DFT results

formula, space group, method, remark, magnetic moment per formula unit [μB]
Sr3WO6 (strontium tungsten oxide), R-3, r2SCANh, -, 0.00
YRu3B2 (yttrium ruthenium boride), P6/mmm, r2SCAN, -, 0.00
Ta2Fe3Mn, R-3m, AM05, -, 5.52
ErSi2, I41/amd, HISS, doubtful: it relaxed to a cell whose proportions differ from the given one's by over 8%; another spin order may be lower, 2.09
NaAgBi2S4 (sodium silver bismuth sulfide), P2/m, r2SCAN, -, 0.00
Na2ZrN2 (sodium zirconium nitride), P-3m1, r2SCAN, -, 0.00
MnFe3S4 (manganese iron sulfide), P-42m, AM05, another spin order may be lower, 1.01
Ba3(BO3)P, P63/mmc, r2SCAN, -, 0.00
Ti5Si3B, P63/mcm, r2SCAN, -, 0.00
Mn2Co5Si (manganese cobalt silicide), Pbam, r2SCAN, "doubtful: the cells may differ in a second way, such as a distortion that only some of them made, so their differences needn't come from the stated change; another spin order may be lower", 13.85
MoMnCu6, P-6m2, r2SCAN+rVV10, not the ground state, 4.30
CdCr2B2O7, Pmn21, r2SCAN, another spin order may be lower, 6.0
La2MnCo3Ge4 (lanthanum manganese cobalt germanide), C222, r2SCAN, another spin order may be lower, 6.95
Li5Sn, Cmcm, r2SCAN, -, 0.00
CoIrSi2 (cobalt iridium silicide), P21/m, r2SCAN, -, 0.00
intermetallic CoIr2, P-3m1, PBE, other calculations of this phase find no net moment, 1.55